DFT results

PBEsol gives hexagonal Al4SiC4 a static relative permittivity of 15.8.

r²SCAN+D3(BJ)-ATM gives NaB2NbO6 in R-3 a static relative permittivity of 12.6.

r2SCAN gives KZn(HPO4)(H2PO4)·H2O in P-1 a static relative permittivity of 6.0.

r²SCAN and r²SCAN+rVV10 gives ordered Ba0.5Sr0.5S in R-3m a static relative permittivity of 11.4.